DFT results

With PBE+D3(BJ), we obtain for ordered WSe1.25Te0.75 [P3m1, trigonal] (-0.5% [1-100] uniaxial strain) a harmonic mean of the directional hole effective masses of 1.018 m₀, a strain energy per atom of 0.343 meV atom⁻¹ and a uniaxial stress (+ tensile, − compressive) of -0.906 GPa.